Simulation summary

PET-OMat-S+D3(BJ) (machine-learned potential) gives MgZnSe2 (space group P3m1) a cell volume V of 97.14 Å³, a number of formula units Z of 1 and a volume per atom of 24.29 Å³.
r2SCAN gives In10Si2O19 (space group Pm) a cell volume V of 447.9 Å³, a number of formula units Z of 1 and a volume per atom of 14.45 Å³.
rVV10 gives C14 Os2La a cell volume V of 240.1 Å³ and a number of atoms in the cell of 12.
MACE-MPA-0 (machine-learned potential) gives SnAl2BaO6 (space group P4/mmm) a cell volume V (10 atoms) of 113.4 Å³.
r2SCAN gives BiLi5O5 (space group C2/m) a cell volume V (Z = 2) of 231.7 Å³.
r2SCAN+U+rVV10 gives TiHg3S2F6 (space group P-3m1) a cell volume V of 220.2 Å³ and a number of atoms in the cell of 12.
PBEsol gives InMoO4 (space group I41md) a cell volume V (24 atoms) of 288.0 Å³ and a volume per atom of 12.00 Å³.
MACE-MPA-0 (machine-learned potential) gives ZrHfTiGeO8 (space group Pm) a cell volume V of 227.4 Å³ and a number of formula units Z of 1.